Task: estimate the r²SCAN result for monoclinic MoLaO₄Br (space group No. 7).
Answer: frequency of the most intense IR-active phonon 716 cm⁻¹, IR intensity of the most intense mode 1640 km/mol, total infrared absorption intensity 6175 km/mol and highest infrared-active longitudinal optical mode frequency 988 cm⁻¹

Task: estimate the r2SCAN+rVV10 with HSE06 band edges result for C vacancy in C4H6N8S2 (space group P21/c) (site 4e at 0.4 0.07 0.14).
Answer: full width at half maximum of the emission band at 300 K for hole capture at charge -1 0.67 eV

Q: What does an estimate of the branch point (r2SCAN) give for orthorhombic ordered In₀.₈Ga₀.₂N (space group No. 36)?
A: The branch-point energy EBP above the valence-band edge is 1.43 eV.

Q: What does r²SCAN give for AgCuCr4Se8 (space group F-43m) (at 300 K)?
A: The frequency ω at which the normalized cumulative κL of 100 nm grains reaches 50% is 48 cm⁻¹ and the frequency ω at which the normalized cumulative κL of 100 nm grains reaches 90% is 131 cm⁻¹.